First-principles data

AlGa5Sc2 (#55)
functional: DFT (r2SCAN)
cell volume: 269.6 Å³
number of formula units Z: 2

NaSbTe2 (#166)
functional: r2SCAN+rVV10
cell volume (hexagonal axes): 372.1 Å³
number of atoms in the cell: 12

Cu (Fm-3m)
functional: DFT (PBE)
cell volume (4 atoms): 48.01 Å³

CCo3Fe3Ga2 (#99)
functional: DFT (PBE)
cell volume: 100.6 Å³
number of formula units Z: 1

BN (#42)
functional: DFT (LDA)
cell volume (Z = 4): 70.28 Å³
volume per atom: 8.784 Å³

K2AgVS4 (Fddd)
functional: r2SCAN+rVV10
cell volume: 1620 Å³
number of formula units Z: 8
volume per atom: 25.32 Å³

Zr2Ta5NbO12 (P1)
functional: DFT (r2SCAN)
cell volume: 280.0 Å³
number of formula units Z: 1
volume per atom: 14.00 Å³

cubic spinel GeO4Zn2
functional: SevenNet-l3i5 (machine-learned potential)
cell volume (Z = 8): 604.6 Å³

F6Li2RbY (#11)
functional: DFT (r2SCAN)
cell volume: 274.2 Å³
number of atoms in the cell: 20

CCdFKO3 (#187)
functional: DFT (PBE)
cell volume: 102.9 Å³
number of formula units Z: 1
volume per atom: 14.70 Å³

ThPtPo (P4/nmm)
functional: DFT (r2SCAN)
cell volume (6 atoms): 169.4 Å³

N3Nb2Ru (#164)
functional: DFT (PBE)
cell volume (Z = 1): 62.65 Å³

I2Sr (#62)
functional: DFT (r2SCAN)
cell volume (12 atoms): 526.8 Å³

Ir7Rh (#225)
functional: DFT (r2SCAN)
cell volume (32 atoms): 452.4 Å³
volume per atom: 14.14 Å³

Zn2GeSeS3 (Cm)
functional: DFT (r2SCAN)
cell volume: 308.7 Å³
number of atoms in the cell: 14
volume per atom: 22.05 Å³

Mo3Ta4W2 (#164)
functional: DFT (PBEsol)
cell volume: 146.7 Å³
number of atoms in the cell: 9
volume per atom: 16.30 Å³

Cs2CoSe2F (P-3m1)
functional: DFT (PBEsol)
cell volume: 140.4 Å³
number of formula units Z: 1

Nb3S8Ta (#12)
functional: GFN1-xTB (tight binding)
cell volume: 369.4 Å³
number of formula units Z: 2

Na2Se4SnZn (#121)
functional: DFT (PBEsol)
cell volume: 451.7 Å³
number of atoms in the cell: 16
volume per atom: 28.23 Å³

CoGa2 (#139)
functional: r2SCAN+rVV10
cell volume (Z = 4): 174.0 Å³
volume per atom: 14.50 Å³

GeInTe3 (#148)
functional: r2SCAN+rVV10
cell volume (hexagonal axes): 957.6 Å³
number of atoms in the cell: 30
volume per atom: 31.92 Å³

AsRbSr (#129)
functional: DFT (r2SCAN)
cell volume: 238.3 Å³
number of atoms in the cell: 6

Al4AsP3 (#24)
functional: GFN1-xTB (tight binding)
cell volume: 686.1 Å³
number of atoms in the cell: 32

LiMgHf2Rh4 (R-3m)
functional: DFT (r2SCAN)
cell volume (hexagonal axes): 368.9 Å³
number of formula units Z: 3